Computed values

Formula; Symmetry; Theory; Result
V2O2(AsO4); P212121; r2SCAN+U; "cell volume (36 atoms) 398.5 Å³; volume per atom 11.07 Å³"
ordered YbTe0.8S0.2; R-3m, #166; r2SCAN+rVV10; unit-cell volume (hexagonal axes, 30 atoms) 845.7 Å³
copper magnesium chloride (Cu2MgCl4); Aem2, #39; PBEsol; "cell volume 605.2 Å³; number of formula units Z 4; volume per atom 21.61 Å³"
Pb3BrF5; P2_1/m, #11; PBE; unit-cell volume (Z = 2) 361.1 Å³
NaSr2AcSe4; P2/m; MS-B86bl; "volume of the unit cell 251.3 Å³; number of formula units Z 1"
Y2Fe2In intermetallic; P2/m, #10; HSE06; cell volume (Z = 1) 103.1 Å³
TiIr2Ga intermetallic; Fm-3m, #225; HSE12; unit-cell volume (16 atoms) 227.6 Å³
potassium thallium arsenide (KTlAs2); Pm, #6; r2SCAN+rVV10; "conventional cell volume 117.8 Å³; number of formula units Z 1; volume per atom 29.45 Å³"
Bi2SeS2; Pnma, #62; r2SCAN; "unit cell volume (20 atoms) 541.8 Å³; volume per atom 27.09 Å³"
ordered Cd0.25Zn0.75Se0.5Te0.5; Cm, #8; r2SCAN; "cell volume 434.2 Å³; number of atoms in the cell 16"
Ge3Sb4; P-43m, #215; r2SCAN+rVV10; cell volume V (7 atoms) 203.2 Å³
BaMnON; P3_1, #144; r2SCAN+rVV10; conventional cell volume (12 atoms) 202.3 Å³
copper mercury indium sulfide (Cu2HgIn2S5); Cm, #8; HSE06; "cell volume (Z = 2) 447.6 Å³; volume per atom 22.38 Å³"
Ag2Cu3 intermetallic; R-3m, #166; r2SCAN+D4; unit-cell volume (hexagonal axes, Z = 3) 206.7 Å³
zirconium gallium silicide (Zr4GaSi); I422, #97; optPBE-vdW; "volume of the unit cell 241.0 Å³; number of atoms in the cell 12"
scandium beryllium carbide (ScBeC); P-6m2, #187; PBEsol; "cell volume (3 atoms) 29.88 Å³; volume per atom 9.960 Å³"
indium gallium aluminum arsenide (InGa2AlAs4); P3m1, #156; PBEsol; "cell volume V 192.1 Å³; number of formula units Z 1"
GaAl3P2As2; Pmm2, #25; PBEsol; "unit cell volume 172.4 Å³; number of formula units Z 1"
hafnium gold bismuth antimonide (Hf4Au4BiSb3); Fmm2, #42; r2SCAN+D3(BJ); "unit-cell volume 1124 Å³; number of atoms in the cell 48"
Cu16InAl15Se24S8; P1, #1; HSEsol; "volume of the unit cell 1318 Å³; number of formula units Z 1; volume per atom 20.59 Å³"
La(OH)Br2; P2_1/m, #11; r2SCAN+rVV10; "volume of the unit cell (Z = 2) 206.4 Å³; volume per atom 20.64 Å³"
SiSe2 (silicon(IV) selenide); I-42d, #122; SevenNet-l3i5+D3(BJ) (machine-learned potential); volume of the conventional unit cell (12 atoms) 300.1 Å³
actinium telluride (AcTe2); P2_1/c, #14; r2SCAN+rVV10; "unit-cell volume 416.5 Å³; number of formula units Z 4"
vanadium tungsten oxide (VWO5); I4mm, #107; SevenNet-l3i5 (machine-learned potential); cell volume (Z = 2) 246.4 Å³
Cs2SnO3 (cesium stannate); Cmc2_1, #36; r2SCAN; "unit cell volume 611.0 Å³; number of formula units Z 4"
AlB2-type molybdenum diboride; -; PBE; "unit cell volume 26.50 Å³; number of atoms in the cell 3"
AuBe5-type ZrCu5; -; r2SCAN; "conventional cell volume 317.5 Å³; number of formula units Z 4; volume per atom 13.23 Å³"
hafnium niobium nitride (HfNb3N4); I4/mmm, #139; r2SCAN; unit cell volume (Z = 2) 175.2 Å³
cadmium zinc telluride (CdZnTe2); Cm, #8; PBEsol; "conventional cell volume 493.9 Å³; number of formula units Z 4; volume per atom 30.87 Å³"
Cr8Co6PdPt; P2/m; r2SCAN; "unit-cell volume 196.9 Å³; number of atoms in the cell 16"
Ta5Mo4Ni intermetallic; P4/mmm, #123; MACE-MPA-0 (machine-learned potential); unit cell volume (Z = 1) 164.6 Å³
RbBr2Cl; Pnma, #62; r2SCAN+rVV10; "unit-cell volume 507.2 Å³; number of formula units Z 4"